{"compound": "Ti₄RuCo₄Ni", "space_group": "P4/mmm", "system": "under biaxial strain of +0.75% in the (001) plane", "method": "r2SCAN meta-GGA", "strain perpendicular to the (001) plane [%]": -0.452}
{"compound": "La₄GaSi₃", "space_group": "Pmm2", "method": "r2SCAN meta-GGA", "stiffness matrix element C44 [GPa]": 38.3, "stiffness matrix element C55 [GPa]": 32.2, "stiffness matrix element C66 [GPa]": 68.3}
{"compound": "I-42d SiO2(101) on F-43m GaN(110)", "method": "r2SCAN+rVV10", "minimum atom–atom distance between film and substrate [Å]": 1.75}
{"compound": "K₂LiInAs₂", "space_group": "Cmce", "system": "Li-on-K antisite, at (0, 0.17, 0.73), Wyckoff 8f, defect E_form minimized over allowed chemical potentials", "method": "r2SCAN+rVV10 with HSE06 band edges", "energy of defect formation with the Fermi level at the gap centre [eV]": 0.33}
{"compound": "Sc₄SeS₃", "space_group": "Pm3̄m", "method": "r2SCAN meta-GGA", "ε″ (interband, 3 eV)": 0.52, "ε″ (interband, 5 eV)": 5.1}
{"compound": "Nb₃Mo₂Co", "space_group": "P4/mmm", "method": "r2SCAN meta-GGA", "density of states within about 0.4 eV of the Fermi energy [states/eV per atom]": 0.851}
{"compound": "NaFeSnO₄", "space_group": "Pmc2₁", "method": "r2SCAN+U", "modulus of elasticity in shear [GPa]": 76, "modulus of elasticity [GPa]": 193}
{"compound": "ZrPtGa₅", "space_group": "P4/mmm", "method": "r2SCAN meta-GGA", "occupation n_4d per Zr atom": 3.3, "barycentre of the filled part of the Zr 4d band referenced to the Fermi energy [eV]": -3.05, "occupation n_5d per Pt atom": 8.9, "barycentre of the filled part of the Pt 5d band referenced to the Fermi energy [eV]": -4.83, "occupation n_4s per Ga atom": 1.1, "barycentre of the filled part of the Ga 4s band referenced to the Fermi energy [eV]": -7.12}
{"compound": "Pd₂CuCd", "space_group": "P4/mmm", "system": "wavelength: 248, thickness: 10", "method": "r2SCAN meta-GGA", "b* color value (+ yellow, − blue)": 4, "metric chroma (C*)": 4, "α_sol (flat surface) [%]": 35, "T_vis (daylight, 10 nm thick film) [%]": 29, "width of the energy window where the principal components of Re ε differ in sign [eV]": 0.00, "polarised reflectance contrast ΔR at 248 nm [points]": 1}
{"compound": "double perovskite LiBa2ReO6", "space_group": "Fm-3m", "method": "r2SCAN meta-GGA", "energy spacing of the two uppermost valence bands [eV]": 0.00}
{"compound": "Ag2Ni2RhO6", "space_group": "C2/m", "method": "r2SCAN+U", "ρλ figure of merit along the worst transport axis [×10⁻¹⁶ Ω m²]": 58.3, "transport spin polarization P_t [%]": 100}
{"compound": "MgZrCo₂", "space_group": "P4/mmm", "method": "r2SCAN meta-GGA", "unscreened Drude ħω_p [eV]": 3.69, "unscreened plasma energy (minimum over polarisation directions) [eV]": 2.69, "lowest-energy plasmon [eV]": 13.91, "solar energy absorption of an opaque layer [%]": 46, "light transmittance τ_v of a 10 nm layer [%]": 19, "spectral width of the indefinite-permittivity range [eV]": 0.16}
{"compound": "Ba₂Pt₃O₈", "space_group": "C2/m", "method": "r2SCAN meta-GGA", "CBM effective mass [m₀]": 3.60}
{"compound": "Cr₂RhPt", "space_group": "Cmmm", "system": "cell parameters taken from V₂RhPt", "method": "MACE-MPA-0 (machine-learned potential)", "G_VRH [GPa]": 120.4, "modulus of elasticity (Hill average) [GPa]": 287.7, "VRH Poisson's ratio": 0.195, "polycrystalline longitudinal sound velocity [km s⁻¹]": 5.156, "transverse wave speed c_T in a polycrystalline solid [km s⁻¹]": 3.175, "elastic-constant Debye temperature T_D [K]": 433.1}
{"compound": "ZnGa₄Se₅", "space_group": "P3̄m1", "method": "HSE06+D3", "calculated minimum direct band gap [eV]": 1.55, "calculated band gap including spin-orbit coupling [eV]": 1.52, "calculated density [g/cm³]": 5.23, "formation energy with respect to competing phases [meV per atom]": 47}
{"compound": "monazite-type SrCrO₄", "method": "PBEsol, on the structure from r2SCANh, of the electrons alone, at long wavelengths", "refractive index n (PBEsol)": 1.892, "PBEsol birefringence": 0.082, "expt.": "refractive index = 2.01"}